Computed values

compound & space group & case & theory & result \\
\hline
Mg2Zn3Te5 & I-4m2 & -0.75% uniaxial strain along [110] & DFT (r2SCAN) & lowest q = 0 optical phonon frequency ν$_{opt}$ (minus sign if imaginary) 34.75 cm^-1; mean clamped-ion dielectric constant 6.544; orientationally averaged refractive index in the long-wavelength limit 2.558 \\
FeNi$_{2}$Te$_{4}$ & C2/m, No. 12 & 2.5 GPa & DFT (PBEsol) & lowest q = 0 optical phonon frequency ν$_{opt}$ (minus sign if imaginary) 57.55 cm^-1 \\